Computed values

CrGeS$_{3}$ [R$\bar{3}$]
functional: r²SCAN+rVV10
field gradient Vzz (Cr): -1.26 ×10²¹ V/m²
field gradient's asymmetry (Cr): 0.00
quadrupole coupling size (Cr): 4.58 MHz
highest NQR line (Cr): 2.29 MHz
field gradient Vzz (Ge): -8.36 ×10²¹ V/m²
field gradient's asymmetry (Ge): 0.00

Hf$_{2}$NiPdCu$_{2}$Al$_{2}$ [P$\bar{4}$m2]
functional: DFT (r2SCAN)
permittivity at 633 nm (ε1): -2.2
permittivity at 633 nm (ε2): 14

NiHf$_{2}$O$_{5}$ [P2$_{1}$/c]
functional: r²SCAN+U
density: 8.76 g/cm³
energy above competing phases: 51 meV/atom

Sc$_{8}$Te$_{3}$Se$_{9}$ [C2], +4.5% biaxial strain parallel to (010)
functional: DFT (r2SCAN)
volume: 27.4 Å³/atom

K$_{3}$LiIrO$_{4}$ [C2/c]
functional: DFT (r2SCAN)
magnetic moment: 0.00 μB/atom

Hf$_{2}$TiNi$_{2}$ [Immm]
functional: DFT (r2SCAN)
interband ε2 (0.5 eV): 86
interband ε2 (0.75 eV): 52
interband ε2 (1 eV): 39
interband ε2 (1.25 eV): 37
interband ε2 (1.5 eV): 29
interband ε2 (2 eV): 22

C24H12Br2O6 [P-1]
functional: hybrid DFT (HSE06)
calculated least direct gap: 4.55 eV
calculated band gap with spin-orbit coupling: 4.48 eV

ReSe10Ta4 [Cm, no. 8]
functional: r²SCAN+rVV10
volume: 21.7 Å³/atom

C$_{14}$H$_{10}$F$_{2}$O$_{4}$S$_{2}$ [P$\bar{1}$]
functional: r²SCAN+rVV10 shifted to the HSE06 gap
refractive index at 589 nm (at 33° from a): 1.61
refractive index at 589 nm (at 34° from b): 1.91
refractive index at 589 nm (at 19° from c): 2.10

NdThNi$_{4}$ (20$\bar{2}$3) [P6/mmm], non-spin-polarized
functional: DFT (PBEsol)
surface energy: 1.46 J/m2

C$_{8}$H$_{14}$N$_{4}$O$_{4}$S$_{2}$Zn [C2/c]
functional: hybrid DFT (HSE06)
calculated band gap: 3.79 eV

Li$_{2}$B$_{6}$O$_{9}$F$_{2}$ [Cc], Be dopant on a B site, 4a site at x = 0.04, y = 0.37, z = 0.6, growth conditions giving the lowest defect formation energy
functional: r²SCAN with HSE06 band edges
remark: further charges may be stable
formation energy with Fermi level at valence band top (charge 0): 1.65 eV
formation energy with Fermi level at valence band top (charge -1): 4.74 eV

CaCuPtSi$_{2}$ [I$\bar{4}$m2], +2.4% biaxial strain parallel to (001)
functional: hybrid DFT (HSE06)
volume: 17.3 Å³/atom

LaOTeS$_{2}$ [P4/nmm]
functional: DFT (r2SCAN)
electrons per atom (filled shells, La 5d): 1.2
band centre from the Fermi level (filled shells, La 5d): -3.57 eV
electrons per atom (filled shells, La 4f): 0.2
band centre from the Fermi level (filled shells, La 4f): -2.68 eV
electrons per atom (filled shells, O 2p): 4.7
band centre from the Fermi level (filled shells, O 2p): -3.09 eV

NiFe(BO$_{3}$)$_{2}$ [R$\bar{3}$]
functional: r²SCAN+U
states at the Fermi level: 0.17 per eV per atom

B4EuO12Sc3 [C2/c, no. 15]
functional: DFT (r2SCAN)
effective density of valence states at 300 K: 2e+20 per cm³
distance to the next valence band of its spin: 0.00 eV
distance to the valence top of the other spin: 0.05 eV

Ni(001) on CeO2(111) (fluorite structure)
functional: r²SCAN+rVV10 with HSE06 band edges
electron barrier: 0.830 eV

mullite-type Al$_{8}$O$_{5}$(BO$_{4}$)(BO$_{3}$)$_{3}$
functional: DFT (r2SCAN)
gap slope with pressure: 25.0 meV/GPa
calculated gap slope with log volume: -3.86 eV
calculated least direct gap slope with log volume: -3.64 eV
hydrostatic bulk modulus: 155 GPa

BaReH$_{9}$ [Cmcm]
functional: DFT (r2SCAN)
energy above hull: 0.0 meV/atom
cohesive energy: 3.13 eV/atom
density: 4.88 g/cm³
formation energy with spin-orbit coupling: -0.340 eV/atom
experiment: BaReH9 (P63/mmc): density = 4.86 g/cm³

τ-boride Ti$_{3}$Ni$_{20}$B$_{6}$
functional: DFT (r2SCAN)
shear modulus: 101 GPa
Young's modulus: 266 GPa
Poisson ratio: 0.32
density: 8.09 g/cm³
hydrostatic bulk modulus: 247 GPa
universal anisotropy index: 0.00

KLiVCl$_{6}$ [C2]
functional: r²SCAN+U+rVV10
field gradient Vzz (K): -1.02 ×10²¹ V/m²
field gradient's asymmetry (K): 0.03
quadrupole coupling size (K): 1.49 MHz
highest NQR line (K): 0.744 MHz
field gradient Vzz (Li): 0.015 ×10²¹ V/m²
field gradient's asymmetry (Li): 0.54

RhF$_{3}$ [R$\bar{3}$c], vacant F site
functional: r²SCAN with HSE06 band edges
unpaired electrons (charge +1): 0.00
unpaired electrons (charge 0): 1
unpaired electrons (charge -1): 0.00

Nb$_{2}$FePtSn$_{2}$ [I$\bar{4}$2d], +1.5% biaxial strain parallel to (100)
functional: DFT (PBEsol)
volume: 18.9 Å³/atom

ZrWFe$_{4}$ [F$\bar{4}$3m]
functional: DFT (r2SCAN)
interband ε2 (0.5 eV): 32
interband ε2 (0.75 eV): 59
interband ε2 (1 eV): 56
interband ε2 (1.25 eV): 38
interband ε2 (1.5 eV): 32
interband ε2 (2 eV): 30

YAg$_{6}$Zn$_{6}$ [Immm]
functional: DFT (r2SCAN)
volume: 16.6 Å³/atom

Ca$_{3}$Bi$_{5}$ [I$\bar{4}$m2]
functional: r²SCAN+rVV10
width of hyperbolic range: 0.00 eV
mean interband ε2 from 800 to 2500 nm: 55

BaRh3Ge2 [Imma], Ga substituting for Ge, 1 in 12
functional: r²SCAN+SOC
density of states within about 0.4 eV of the Fermi level: 0.405 states/eV per atom

Tl2MnNp2S6 [C2/m]
functional: r²SCAN+rVV10
sizes of spin moments (with spin-orbit coupling, Mn): 4.35 μB
sizes of spin moments (with spin-orbit coupling, Np): 2.74 μB

Y2ScInS6 [R3], Y vacancy, site 3a at 0 0 0.5, in the growth that favours it most
functional: r²SCAN with HSE06 band edges
remark: further charges may be stable
formation energy with Fermi level in mid gap: 2.55 eV

Hf$_{2}$Zn$_{2}$Sn [Cmmm]
functional: DFT (r2SCAN)
calculated band gap with spin-orbit coupling: 0.00 eV

Ba3LaIrO6 [R-3c], holes
functional: HSE06 with spin–orbit coupling
remark: The holes are so heavy that they may hop rather than move in bands, which the calculation assumes
Seebeck coefficient at 900 K (doping 1e+18 per cm³): 788 μV/K
Seebeck coefficient at 900 K (doping 1e+19 per cm³): 589 μV/K
Seebeck coefficient at 900 K (doping 1e+20 per cm³): 390 μV/K
Seebeck coefficient at 900 K (doping 1e+21 per cm³): 186 μV/K

Ga$_{5}$C$_{4}$ [P2/m]
functional: DFT (r2SCAN)
density: 4.74 g/cm³
energy above competing phases: 79 meV/atom
cohesive energy: 4.88 eV/atom
states at Fermi level: 0.16 per eV per atom